With DFT (r2SCAN), we obtain for the La-Fe-Al compound La₂FeAl₃ (P6₃/mmc) a La 5d orbital occupancy per atom of 2.4, a normalized first moment of the occupied La 5d projected density of states about E_F of -2.05 eV, a La 4f orbital occupancy per atom of 0.2, a normalized first moment of the occupied La 4f projected density of states about E_F of -1.30 eV, a Fe 3d orbital occupancy per atom of 6.6 and a normalized first moment of the occupied Fe 3d projected density of states about E_F of -2.57 eV.
Calculations on LaAgSi₂ (lanthanum silver silicide) (P2₁/m) with DFT (r2SCAN) yield a La 5d orbital occupancy per atom of 2.3, a normalized first moment of the occupied La 5d projected density of states about E_F of -2.65 eV, a La 4f orbital occupancy per atom of 0.2, a normalized first moment of the occupied La 4f projected density of states about E_F of -1.98 eV, an Ag 4d orbital occupancy per atom of 9.7 and a normalized first moment of the occupied Ag 4d projected density of states about E_F of -5.94 eV.
Calculations on Ag₃PuCl₂F₆ (C2/m) with r2SCAN+U yield a Cl 3p orbital occupancy per atom of 5.5, a normalized first moment of the occupied Cl 3p projected density of states about E_F of -2.79 eV, a F 2p orbital occupancy per atom of 5.4 and a normalized first moment of the occupied F 2p projected density of states about E_F of -4.68 eV.
With DFT (r2SCAN), we obtain for TiNbAs (titanium niobium arsenide) (Pmmn) a Ti 3d orbital occupancy per atom of 3.0, a normalized first moment of the occupied Ti 3d projected density of states about E_F of -1.88 eV, a Nb 4d orbital occupancy per atom of 4.4, a normalized first moment of the occupied Nb 4d projected density of states about E_F of -2.63 eV, an As 4s orbital occupancy per atom of 1.5 and a normalized first moment of the occupied As 4s projected density of states about E_F of -12.24 eV.
Calculations on Hf₃Zr₃CuSb₂ (hafnium zirconium copper antimonide) (P-62m) with DFT (r2SCAN) yield a Sb 5s orbital occupancy per atom of 1.4, a normalized first moment of the occupied Sb 5s projected density of states about E_F of -10.41 eV, a Sb 5p orbital occupancy per atom of 3.6 and a normalized first moment of the occupied Sb 5p projected density of states about E_F of -3.80 eV.
With DFT (r2SCAN), we obtain for ZnSnP₄O₁₂ (C2/c) a Zn 3d orbital occupancy per atom of 9.9, an occupied Zn 3d band center relative to the valence band maximum of -5.15 eV, a Sn 5s orbital occupancy per atom of 1.9, an occupied Sn 5s band center relative to the valence band maximum of -3.39 eV, a Sn 5p orbital occupancy per atom of 0.8 and an occupied Sn 5p band center relative to the valence band maximum of -4.99 eV.
With DFT (r2SCAN), we obtain for Y2AgIn (P4/mmm) an In 5p orbital occupancy per atom of 2.4 and a normalized first moment of the occupied In 5p projected density of states about E_F of -2.02 eV.
Calculations on Ac3Cu2RuO9 (C2/m) with r2SCAN+U yield a Ru 4d orbital occupancy per atom of 5.5, a normalized first moment of the occupied Ru 4d projected density of states about E_F of -5.46 eV, an O 2p orbital occupancy per atom of 4.8 and a normalized first moment of the occupied O 2p projected density of states about E_F of -3.91 eV.
Calculations on the Y-Ni-Ga compound YNi₂Ga₃ (Cmcm) with DFT (r2SCAN) yield an Y 4d orbital occupancy per atom of 2.1, a normalized first moment of the occupied Y 4d projected density of states about E_F of -2.49 eV, a Ni 3d orbital occupancy per atom of 8.9, a normalized first moment of the occupied Ni 3d projected density of states about E_F of -2.22 eV, a Ga 4s orbital occupancy per atom of 1.1 and a normalized first moment of the occupied Ga 4s projected density of states about E_F of -7.26 eV.
Calculations on Ba₂Pt₆SbP (C2/m) with DFT (r2SCAN) yield a Ba 5p orbital occupancy per atom of 6.0, a normalized first moment of the occupied Ba 5p projected density of states about E_F of -13.49 eV, a Pt 5d orbital occupancy per atom of 9.1, a normalized first moment of the occupied Pt 5d projected density of states about E_F of -3.24 eV, a Sb 5s orbital occupancy per atom of 1.6 and a normalized first moment of the occupied Sb 5s projected density of states about E_F of -10.72 eV.
Calculations on the Ir-Ga-Al compound Ir₂GaAl (Fm-3m) with DFT (r2SCAN) yield an Ir 5d orbital occupancy per atom of 8.1, a normalized first moment of the occupied Ir 5d projected density of states about E_F of -4.11 eV, a Ga 4s orbital occupancy per atom of 0.9, a normalized first moment of the occupied Ga 4s projected density of states about E_F of -9.38 eV, a Ga 4p orbital occupancy per atom of 2.2 and a normalized first moment of the occupied Ga 4p projected density of states about E_F of -5.92 eV.
With r2SCAN+U, we obtain for Ca6VO8 (I4/mmm) a V 3d orbital occupancy per atom of 2.9, an occupied V 3d band center relative to the valence band maximum of -3.51 eV, an O 2p orbital occupancy per atom of 5.3 and an occupied O 2p band center relative to the valence band maximum of -3.14 eV.